At the r2SCAN+rVV10 level, monoclinic NaAgGaAlO4 [P2/m] shows a total spin moment of 0.00 μB per formula unit.
According to vdW-DF2, trigonal Ba3FeRuZnO9 [P3m1] (remark: not the ground state) has a total spin moment of 5.51 μB per formula unit.
According to r2SCAN meta-GGA, monoclinic Y3PdGe3 [C2/m] has a total spin moment of 0.00 μB per formula unit.
According to r2SCAN meta-GGA, triclinic SrPt2O4 [P-1] has a total spin moment of 0.00 μB per formula unit.
According to r2SCAN+rVV10, triclinic La6CuW2O13Cl5 [P-1] has a total spin moment of 0.00 μB per formula unit.
According to r2SCAN+rVV10, tetragonal KRh2Sb2 [I4/mmm] has a total spin moment of 0.00 μB per formula unit.
According to GGA-PBEsol, Mn2HgSeTe2 [Cm] (remark: not the ground state) has a total spin moment of 9.86 μB per formula unit.
According to MS1, monoclinic CrTa4NbSi6 [P2/m] (remark: another spin order may be lower) has a total spin moment of 2.59 μB per formula unit.
According to PBE+U, orthorhombic K2MnAlF7 [Imma] has a total spin moment of 0.00 μB per formula unit.
At the r2SCAN meta-GGA level, TiCoPtGa [F-43m] (remark: the magnetic order is undecided) shows a total spin moment of 2.0 μB per formula unit.
At the GGA-PBE level, tetragonal Nd2NiO4 [I4/mmm] (remark: not the ground state) shows a total spin moment of 6.91 μB per formula unit.
At the r2SCAN meta-GGA level, Heusler Co2VSi shows a total spin moment of 3.0 μB per formula unit.
According to r2SCAN meta-GGA, cubic Ba2ZnAmO6 [Fm-3m] has a total spin moment of 0.00 μB per formula unit.
According to r2SCAN+rVV10, CsZnScSe3 [Cmcm] has a total spin moment of 0.00 μB per formula unit.
At the r2SCAN meta-GGA level, rhombohedral Sr24Nb15O60(PO4) [R3m] shows a total spin moment of 0.00 μB per formula unit.
At the r2SCAN meta-GGA level, rhombohedral Co2Cu3 [R-3m] shows a total spin moment of 0.00 μB per formula unit.
At the GGA-PBEsol level, Cu2CoSnTe4 [C2] shows a total spin moment of 0.00 μB per formula unit.
At the r2SCAN+U+rVV10 level, orthorhombic CrOF [Pmmn] shows a total spin moment of 0.00 μB per formula unit.
At the MS1 level, CoNi2Cu2Al5 [P4mm] (remark: another spin order may be lower) shows a total spin moment of 0.90 μB per formula unit.
According to r2SCAN meta-GGA, ZrSi2-type titanium digermanide has a total spin moment of 0.00 μB per formula unit.
At the GGA-PBEsol level, hexagonal ScRuSi [P-62m] shows a total spin moment of 0.00 μB per formula unit.
According to r2SCAN meta-GGA, hexagonal Ti3Fe3BeSi2 [P-62m] has a total spin moment of 0.00 μB per formula unit.
At the PBEsol+SOC level, tetragonal YFeB [P4/nmm] shows a total spin moment of 0.75 μB per formula unit.
At the DFT-LDA level, tetragonal LaCr2Ge2C [P4/mmm] (remark: another spin order may be lower) shows a total spin moment of 2.89 μB per formula unit.